DFT results

Compound; Symmetry; System; Functional; Remark; Result
β-gallium oxide; C2/m; Sn_Ga-C_O; r2SCAN; -; transition level (+1/-1) above Ev 2.27 eV
4H-silicon carbide; -; P_Si-O_C; r2SCAN; -; "triple donor level (+3/+2) above Ev -0.11 eV; double donor level (+2/+1) above Ev 0.63 eV"
O17P6Sr2; P21; F_O, 2a position with (x, y, z) = (0.23, 0.98, 0.04); HSE06; -; "transition level (+1/-1) above Ev 4.33 eV; transition level (+1/-1) below Ec 3.16 eV"
Ba5N6Si2; P212121; Si_i; HSE06; -; "donor level (+1/0) above Ev 1.72 eV; donor level (+1/0) below Ec 0.76 eV"
Cd3Mg2Se5; I-4m2; Se_i; r²SCAN+rVV10 with HSE06 band edges; -; "double donor level (+2/+1) above Ev 0.08 eV; double donor level (+2/+1) below Ec 2.17 eV; donor level (+1/0) above Ev 0.46 eV; donor level (+1/0) below Ec 1.79 eV"
monoclinic aluminum niobate; -; Al_i; r²SCAN with HSE06 band edges; -; "triple donor level (+3/+2) above Ev 3.52 eV; triple donor level (+3/+2) below Ec 1.60 eV; double donor level (+2/+1) above Ev 3.65 eV; double donor level (+2/+1) below Ec 1.46 eV; donor level (+1/0) above Ev 4.17 eV; donor level (+1/0) below Ec 0.94 eV"
LaTaO4; Cmc21; Eu on La's site; HSE06; The perfect crystal gains by a distortion that a defect or a carrier set off in another calculation, so it is probably unstable at 0 K, and these numbers are for the undistorted form; "acceptor level (0/-1) above Ev 3.72 eV; acceptor level (0/-1) below Ec 1.25 eV"
Sr6Y2Ga4O15; C2; Eu on Y's site; r²SCAN with HSE06 band edges; -; "donor level (+1/0) above Ev 1.10 eV; donor level (+1/0) below Ec 4.13 eV; acceptor level (0/-1) above Ev 4.10 eV; acceptor level (0/-1) below Ec 1.13 eV"